Simulation summary

TaW [Imma] by PBE → cell volume V (Z = 4) 136.7 Å³
HfSnO4 [Pmmm] by PET-OMAD-S (machine-learned potential) → cell volume V 147.5 Å³, number of atoms in the cell 12, volume per atom 12.29 Å³
B3 aluminum antimonide by PBEsol+D3(BJ) → unit cell volume 225.8 Å³, number of atoms in the cell 8
CsHgCl [P63/mmc] by r2SCAN → unit cell volume 221.2 Å³, number of atoms in the cell 6